Calculated properties

YAlC (Cmcm) by PET-OMAD-S (machine-learned potential) → volume of the conventional unit cell (Z = 4) 191.1 Å³
K2NaN9 (C2/m) by DFT (PBEsol) → volume of the conventional unit cell 433.0 Å³, number of formula units Z 2, volume per atom 18.04 Å³
tetragonal BTO by DFT (PBE) → volume of the conventional unit cell (5 atoms) 67.18 Å³, volume per atom 13.44 Å³
Mo2NiCo (P3m1) by DFT (r2SCAN) → volume of the conventional unit cell 53.72 Å³, number of atoms in the cell 4
RuRhTe4 (P21/c) by DFT (PBEsol) → volume of the conventional unit cell (12 atoms) 262.2 Å³
MoNi3 (Pmmn) by DFT (PBE) → volume of the conventional unit cell 95.12 Å³, number of formula units Z 2
thorium titanate (ThTi2O6) (C2/m) by DFT (PBEsol) → volume of the conventional unit cell 228.5 Å³, number of formula units Z 2
Tc6C2N (P-62m) by DFT (r2SCAN) → volume of the conventional unit cell (18 atoms) 202.0 Å³
Au3F8 (P21/c) by r2SCAN+rVV10 → volume of the conventional unit cell (22 atoms) 308.0 Å³, volume per atom 14.00 Å³
Ti2Fe2Ir2AlGa (P-4m2) by WC → volume of the conventional unit cell 105.0 Å³, number of formula units Z 1
NiAu3 (P4/mmm) by DFT (r2SCAN) → volume of the conventional unit cell (Z = 1) 62.89 Å³, volume per atom 15.72 Å³
AsTe3 (R-3m) by r2SCAN+rVV10 → volume of the conventional unit cell (hexagonal axes) 341.0 Å³, number of formula units Z 3
In3AsS3 (P21/m) by DFT (r2SCAN) → volume of the conventional unit cell (14 atoms) 325.3 Å³
MgV2F6 (C2/m) by DFT (r2SCAN) → volume of the conventional unit cell 219.4 Å³, number of atoms in the cell 18, volume per atom 12.19 Å³
vanadium digermanide (VGe2) (I4/mmm) by DFT (r2SCAN) → volume of the conventional unit cell 86.86 Å³, number of formula units Z 2
TlAsF6 (R-3) by BEEF-vdW → volume of the conventional unit cell (hexagonal axes) 415.5 Å³, number of formula units Z 3, volume per atom 17.31 Å³